| Crystal | Space group | Theory | Remark | Result |
|---|---|---|---|---|
| nickel orthotitanate | P4_322, No. 95 | r²SCAN | - | net magnetic moment 0.00 μB per formula unit |
| dicobalt boride | I4/mcm, No. 140 | PBEsol+SOC | - | net moment per formula unit 1.90 μB |
| Y3GaO6 | Cmc2_1, No. 36 | HSE | - | magnetic moment 0.00 μB/formula unit |
| Sc2Ta3Ir5 | P2/m, No. 10 | r²SCAN | - | magnetic moment 0.00 μB/formula unit |
| BiP9 | P2_1, No. 4 | HSE | - | net moment per formula unit 0.00 μB |
| Cs2AgLaCl6 | Fm-3m, No. 225 | r2SCAN+rVV10 | - | net magnetic moment 0.00 μB per formula unit |
| Pt2Au2IrO5 | Pmn21 | r²SCAN | the magnetic order is undecided | net moment per formula unit 0.00 μB |
| Ba3AsI3 | P21/m | r²SCAN | - | net moment per formula unit 0.00 μB |
| CsTaTeO6 | P312 | r²SCAN | - | magnetic moment 0.00 μB/formula unit |
| Hf5TaC4 | C2/m, No. 12 | r²SCAN | - | net moment 0.00 μB per formula unit |
| Ti2MoAl | Fm-3m, No. 225 | r²SCAN | - | total magnetic moment per formula unit 0.00 μB |
| Ti2BiAlO6 | R3, No. 146 | r²SCAN | another spin order may be lower | magnetic moment 1.78 μB per formula unit |
| Ba5Bi6O18 | P1, No. 1 | r²SCAN | - | magnetic moment 0.00 μB/formula unit |
| FeRu2Co3Ni6 | Cm, No. 8 | GGA-PBEsol | another spin order may be lower | magnetic moment 9.80 μB/formula unit |
| YNi6Pt24Pb | P4/mmm | r²SCAN | the magnetic order is undecided | total spin moment 11.17 μB/formula unit |
| platinum monobismuthide | Pmma, No. 51 | optB86b-vdW | - | net moment 0.00 μB/formula unit |